With PBEsol, we obtain for Mg5 Sn2 [Ibam] a unit cell volume of 643.6 Å³, a number of formula units Z of 4 and a volume per atom of 22.98 Å³.

With EAM (force field), we obtain for Ag5 Al4 [P-1] a unit cell volume (9 atoms) of 151.8 Å³.

Calculations on Li2O [P42/mnm] with BEEF-vdW yield a unit cell volume (Z = 2) of 57.64 Å³ and a volume per atom of 9.606 Å³.

With r2SCAN, we obtain for Ca4MgAu [C2/c] a unit cell volume of 804.2 Å³, a number of formula units Z of 4 and a volume per atom of 33.51 Å³.

With r2SCAN, we obtain for Bi2 Te3 [R-3c] a unit cell volume (hexagonal axes) of 1154 Å³ and a number of formula units Z of 6.

With rev-vdW-DF2, we obtain for In1 V3 [P4/mmm] a unit cell volume (Z = 1) of 60.55 Å³.

Calculations on Ag2HgSnTe4 [P3m1] with r²SCAN+rVV10 yield a unit cell volume of 239.0 Å³ and a number of atoms in the cell of 8.

With PET-OMAD-S (machine-learned potential), we obtain for Ru6CuRhAl16 [C2/m] a unit cell volume of 659.7 Å³ and a number of atoms in the cell of 48.

Calculations on Fe4 Ni1 [Fmmm] with r2SCAN yield a unit cell volume of 230.4 Å³ and a number of formula units Z of 4.

With B3LYP, we obtain for Cd1 O2 Zn1 [P3m1] a unit cell volume of 57.88 Å³ and a number of formula units Z of 1.

Calculations on rutile NbO2 with MACE-MPA-0 (machine-learned potential) yield a unit cell volume of 73.35 Å³ and a number of atoms in the cell of 6.

Calculations on Nd1 O3 Ru1 [Pm-3m] with SevenNet-0 (machine-learned potential) yield a unit cell volume of 62.39 Å³ and a number of atoms in the cell of 5.